According to r²SCAN, Mg2Ni2Ge3 [C2/m] has an absorption of a small sphere in water (400 to 700 nm) of 15 μm²/μm³ and an absorption of a small sphere in water (700 to 1350 nm) of 5.6 μm²/μm³.
At the r2SCAN+rVV10 level, BaCuMgTe3 [Cmcm] shows an absorption of a small sphere in water (400 to 700 nm) of 2.4 μm²/μm³ and an absorption of a small sphere in water (700 to 1350 nm) of 15 μm²/μm³.
At the r²SCAN level, Y2NiIrGa4 [Amm2] shows an absorption of a small sphere in water (400 to 700 nm) of 17 μm²/μm³ and an absorption of a small sphere in water (700 to 1350 nm) of 5.7 μm²/μm³.
According to r²SCAN, Li3Au5 [Cmmm] has an absorption of a small sphere in water (400 to 700 nm) of 25 μm²/μm³ and an absorption of a small sphere in water (700 to 1350 nm) of 2.5 μm²/μm³.
According to r²SCAN, Zr4ZnAs [P4/mcc] has an absorption of a small sphere in water (400 to 700 nm) of 17 μm²/μm³ and an absorption of a small sphere in water (700 to 1350 nm) of 5.2 μm²/μm³.
According to r²SCAN, Sr2InRhO6 [Fm-3m] has an absorption of a small sphere in water (400 to 700 nm) of 7.2 μm²/μm³ and an absorption of a small sphere in water (700 to 1350 nm) of 5.5 μm²/μm³.
At the r²SCAN level, Cu12Al3Si [P4/mmm] shows an absorption of a small sphere in water (400 to 700 nm) of 24 μm²/μm³ and an absorption of a small sphere in water (700 to 1350 nm) of 1.9 μm²/μm³.
At the r²SCAN level, LiIr5Be6 [Immm] shows an absorption of a small sphere in water (400 to 700 nm) of 16 μm²/μm³ and an absorption of a small sphere in water (700 to 1350 nm) of 6.0 μm²/μm³.
At the r²SCAN level, Ca2Pd3CuSb4 [P-4m2] shows an absorption of a small sphere in water (400 to 700 nm) of 23 μm²/μm³ and an absorption of a small sphere in water (700 to 1350 nm) of 7.3 μm²/μm³.
According to r²SCAN, Sc2Pd3Ga2 [C2/m] has an absorption of a small sphere in water (400 to 700 nm) of 18 μm²/μm³ and an absorption of a small sphere in water (700 to 1350 nm) of 5.5 μm²/μm³.
According to r²SCAN, BaAgF4 [Cmcm] has an absorption of a small sphere in water (400 to 700 nm) of 14 μm²/μm³ and an absorption of a small sphere in water (700 to 1350 nm) of 31 μm²/μm³.
At the r²SCAN level, YScNb2Ge2 [P4mm] shows an absorption of a small sphere in water (400 to 700 nm) of 12 μm²/μm³ and an absorption of a small sphere in water (700 to 1350 nm) of 4.8 μm²/μm³.